Computed values

formula  symmetry  system  functional  result
monoclinic PtNb₂Ta₂  Cm  +2.4% uniaxial strain along [010]  GGA-PBEsol  volume 17.1 Å³ per atom
YCo4As2  P42/mnm  -  r²SCAN  band centre from the Fermi level (filled shells, As 4p) -4.50 eV